When fluorite-type NbH2 (space group Fm-3m) is calculated with DFT (PBEsol), the lowest zone-centre optic mode frequency (negative when imaginary) is 1118 cm-1, the isotropically averaged linear thermal expansion coefficient (TEC) at 300 K is 4.317 ×10⁻⁶ K⁻¹, the average Grüneisen parameter at 300 K is 1.207, the Cp(300 K) is 28.827 J/(mol K) and the standard entropy at 298.15 K is 33.90 J/(mol K).
When TiB2 (P6/mmm) is measured, the linear thermal expansion coefficient is 8.1 10⁻⁶/K (AlB2 type), the heat capacity is 42.9 J/(mol K) (polycrystal, 296 K, purity > 98%) and the standard entropy is 28.5 J/(mol K) (hexagonal, 298 K). When AlB2-type TiB2 (space group P6/mmm) is calculated with PET-OMAD-S (machine-learned potential), the isotropically averaged linear thermal expansion coefficient (TEC) at 300 K is 5.469 ×10⁻⁶ K⁻¹, the average Grüneisen parameter at 300 K is 1.348, the Cp(300 K) is 44.40 J/(mol K) and the standard entropy at 298.15 K is 27.672 J/(mol K).